Computed values

tetragonal spinel Cu2GeO4
functional: PBEsol+U
electronic permittivity: 5.50
ionic permittivity: 5.60
refractive index: 2.34
birefringence: 0.415
reflectance below the gap: 0.162
electronic polarisability: 10.6 Å³ per formula unit

Ba3SrZn2W2O12 (R3m)
functional: r²SCAN
electronic permittivity: 4.52
ionic permittivity: 30.9
refractive index: 2.13
birefringence: 0.001
reflectance below the gap: 0.130
electronic polarisability: 34.0 Å³ per formula unit

Mg15ZnO16 (P4/mmm)
functional: HSE
electronic permittivity: 3.05
refractive index: 1.75
birefringence: 0.000
reflectance below the gap: 0.074
electronic polarisability: 28.9 Å³ per formula unit

MnSbS2Cl (Pnma)
functional: HSE
electronic permittivity: 7.10
refractive index: 2.67
birefringence: 0.462
reflectance below the gap: 0.206
electronic polarisability: 17.4 Å³ per formula unit

Ruddlesden-Popper K3Ni2F7
functional: r2SCAN+U and HSE06
electronic permittivity: 2.17
ionic permittivity: 3.81
refractive index: 1.47
birefringence: 0.010
reflectance below the gap: 0.037
electronic polarisability: 11.4 Å³ per formula unit

Sr6CaZr(BO3)6 (R-3)
functional: r²SCAN
electronic permittivity: 3.06
ionic permittivity: 8.85
refractive index: 1.75
birefringence: 0.026
reflectance below the gap: 0.074
electronic polarisability: 39.7 Å³ per formula unit

SrCaP2 (P-62m)
functional: HSE
electronic permittivity: 6.58
refractive index: 2.57
birefringence: 0.476
reflectance below the gap: 0.193
electronic polarisability: 16.1 Å³ per formula unit

LaAu(CO3)2 (C2/c)
functional: r²SCAN
electronic permittivity: 3.20
ionic permittivity: 5.31
refractive index: 1.79
birefringence: 0.169
reflectance below the gap: 0.080
electronic polarisability: 14.6 Å³ per formula unit

Y5Co2O12 (P1)
functional: HSE
electronic permittivity: 5.44
refractive index: 2.33
birefringence: 0.515
reflectance below the gap: 0.160
electronic polarisability: 33.7 Å³ per formula unit

Ca5P3F (P63/mcm)
functional: HSE
electronic permittivity: 7.09
refractive index: 2.66
birefringence: 0.162
reflectance below the gap: 0.206
electronic polarisability: 30.6 Å³ per formula unit

Ni2PtF8 (C2/m)
functional: r2SCAN+U and HSE06
electronic permittivity: 2.80
ionic permittivity: 2.22
refractive index: 1.67
birefringence: 0.104
reflectance below the gap: 0.063
electronic polarisability: 11.6 Å³ per formula unit

SrLaCuTe2S (Cmcm)
functional: r2SCAN and r2SCAN+rVV10
electronic permittivity: 7.86
ionic permittivity: 8.96
refractive index: 2.80
birefringence: 0.055
reflectance below the gap: 0.225
electronic polarisability: 27.8 Å³ per formula unit